Calculated properties

Compound & Space group & Method & Remark & Result \\
\hline
HgBeS$_2$ & I$\bar{4}$2d & r²SCAN & signs depend on the cell's orientation & electrooptic constant r$_{63}$ -11.4 pm/V; electrooptic constant r$_{41}$ -4.33 pm/V \\
BaCu$_2$SiSeS$_3$ & P1 & r²SCAN & signs depend on the cell's orientation & electrooptic constant r$_{32}$ 2.65 pm/V; electrooptic constant r$_{22}$ -2.11 pm/V; electrooptic constant r$_{53}$ 1.68 pm/V; electrooptic constant r$_{43}$ 1.63 pm/V; electrooptic constant r$_{31}$ 1.47 pm/V; electrooptic constant r$_{61}$ -1.32 pm/V \\
Ag$_3$VSe$_4$ & P$\bar{4}$3m & r2SCAN and r2SCAN+rVV10 & signs depend on the cell's orientation & electrooptic constant r$_{41}$ -0.47 pm/V \\
LiSr$_3$Be$_3$(BO$_3$)$_3$F$_4$ & R3m & r²SCAN & signs depend on the cell's orientation & electrooptic constant r$_{33}$ -0.90 pm/V; electrooptic constant r$_{22}$ -0.87 pm/V; electrooptic constant r$_{13}$ -0.10 pm/V; electrooptic constant r$_{51}$ -0.08 pm/V \\
ordered Mg$_{0.5}$Cd$_{0.5}$Se & R3m & r2SCAN and r2SCAN+rVV10 & signs depend on the cell's orientation & electrooptic constant r$_{22}$ -2.05 pm/V; electrooptic constant r$_{33}$ 1.89 pm/V; electrooptic constant r$_{13}$ -1.29 pm/V; electrooptic constant r$_{51}$ -1.21 pm/V \\
Ca$_2$GeP$_2$ & Cmc2$_1$ & r²SCAN & signs depend on the cell's orientation & electrooptic constant r$_{33}$ -3.36 pm/V; electrooptic constant r$_{51}$ -1.51 pm/V; electrooptic constant r$_{42}$ -1.22 pm/V; electrooptic constant r$_{23}$ -0.55 pm/V; electrooptic constant r$_{13}$ -0.48 pm/V \\
La2WO6 & P212121 & r²SCAN & signs depend on the cell's orientation & electrooptic constant r$_{41}$ -0.23 pm/V; electrooptic constant r$_{52}$ -0.12 pm/V; electrooptic constant r$_{63}$ -0.04 pm/V \\
Ti$_2$Sn$_3$O$_{10}$ & Cmm2 & r²SCAN & signs depend on the cell's orientation & electrooptic constant r$_{42}$ 4.89 pm/V; electrooptic constant r$_{51}$ -1.04 pm/V; electrooptic constant r$_{23}$ -0.98 pm/V; electrooptic constant r$_{13}$ 0.34 pm/V; electrooptic constant r$_{33}$ -0.30 pm/V \\
ZnIn2Te3S & P1 & r2SCAN and r2SCAN+rVV10 & signs depend on the cell's orientation & electrooptic constant r$_{22}$ -0.75 pm/V; electrooptic constant r$_{32}$ -0.70 pm/V; electrooptic constant r$_{33}$ 0.60 pm/V; electrooptic constant r$_{23}$ 0.60 pm/V; electrooptic constant r$_{11}$ 0.54 pm/V; electrooptic constant r$_{51}$ 0.50 pm/V \\
CdZn$_2$Se$_3$ & Cc & r2SCAN and r2SCAN+rVV10 & signs depend on the cell's orientation & electrooptic constant r$_{42}$ 1.65 pm/V; electrooptic constant r$_{51}$ 1.62 pm/V; electrooptic constant r$_{53}$ -0.06 pm/V \\
AgScCr2O8 & I-4m2 & r²SCAN & signs depend on the cell's orientation & electrooptic constant r$_{13}$ 15.7 pm/V; electrooptic constant r$_{51}$ 9.43 pm/V \\
ScInS$_2$ & R3m & r²SCAN & signs depend on the cell's orientation & electrooptic constant r$_{33}$ 25.0 pm/V; electrooptic constant r$_{13}$ 6.98 pm/V; electrooptic constant r$_{22}$ -5.85 pm/V; electrooptic constant r$_{51}$ -2.09 pm/V \\
ordered SnSe$_{0.25}$S$_{0.75}$ & Pm & r2SCAN and r2SCAN+rVV10 & signs depend on the cell's orientation & electrooptic constant r$_{33}$ 3.40 pm/V; electrooptic constant r$_{11}$ 2.42 pm/V; electrooptic constant r$_{62}$ 1.38 pm/V; electrooptic constant r$_{21}$ 1.38 pm/V; electrooptic constant r$_{13}$ 1.30 pm/V; electrooptic constant r$_{23}$ 0.62 pm/V \\